BaBAsO5 [P3121] was studied in r²SCAN (remark: signs depend on the cell's orientation), where its e11 equals 0.15 C m⁻² and its e14 equals -0.11 C m⁻². Within r²SCAN, half-Heusler BiPdSc (remark: signs depend on the cell's orientation) is found to have an e14 of 0.16 C m⁻². Within r²SCAN, BeCdS2 [Pna2_1, No. 33] (remark: signs depend on the cell's orientation) is found to have an e15 of 0.17 C m⁻², an e24 of 0.13 C m⁻², an e31 of 0.17 C m⁻², an e32 of 0.21 C m⁻² and an e33 of -0.25 C m⁻². Ag2HgSI2 [Cmc21] was studied in r2SCAN+rVV10 and r2SCAN (remark: signs depend on the cell's orientation), where its e15 equals 0.04 C m⁻², its e24 equals 0.09 C m⁻², its e31 equals 0.03 C m⁻², its e32 equals 0.06 C m⁻² and its e33 equals -0.30 C m⁻².